Within DFT (r2SCAN), TaSn₂ [Fddd] is found to have a unit cell volume (48 atoms) of 1073 Å³. Within r2SCAN+rVV10, RbK₂SnBS₅ [Cm] is found to have a unit cell volume of 578.0 Å³ and a number of atoms in the cell of 20.